Compound, Space group, Theory, Result
Cu1 Hf3 S6, "P-31m, No. 162", r²SCAN, unit-cell volume 199.0 Å³; number of atoms in the cell 10; volume per atom 19.90 Å³
NbSb2, C2/m, MACE-MPA-0 (machine-learned potential), unit cell volume 272.5 Å³; number of formula units Z 4
Al2 La1 Sb1, "P4/mmm, No. 123", r²SCAN+SOC, unit cell volume (Z = 1) 96.46 Å³; volume per atom 24.12 Å³
I1 Na1 O4, "P3121, No. 152", PBE, volume of the unit cell (Z = 3) 423.5 Å³
double perovskite Cs2NaInCl6, -, PBEsol, volume of the unit cell 1152 Å³; number of atoms in the cell 40
Ca2 Ga1 Pd2, "Fdd2, No. 43", PBEsol, unit cell volume 844.8 Å³; number of formula units Z 8
Ir12 Mn3 Ni1, "P4/mmm, No. 123", r²SCAN, unit cell volume 221.1 Å³; number of formula units Z 1
Al1 Fe2 Sb1, "P-3m1, No. 164", r²SCAN+rVV10, unit cell volume 1214 Å³; number of atoms in the cell 72
Ru2 Th1, "Fd-3m, No. 227", r²SCAN, cell volume V 445.7 Å³; number of formula units Z 8; volume per atom 18.57 Å³
Be1 Nb1 O4 Rb1, "P31c, No. 159", r²SCAN, cell volume V 228.2 Å³; number of formula units Z 2; volume per atom 16.30 Å³
Cs2SnSiTe4, I-42m, r²SCAN+rVV10, unit-cell volume 629.6 Å³; number of formula units Z 2; volume per atom 39.35 Å³
Cd1 Cs1 K1 Pb1, "P21/m, No. 11", r²SCAN+rVV10, cell volume (Z = 2) 332.3 Å³